Computed values

DFT-r2SCAN run on monoclinic GePt3Si2 (space group P21/m, no. 11) finished: mean interband ε2 from 800 to 2500 nm = 32
DFT-r2SCAN run on orthorhombic CuMg2Pd5 (space group Pbam, no. 55) finished: mean interband ε2 from 800 to 2500 nm = 35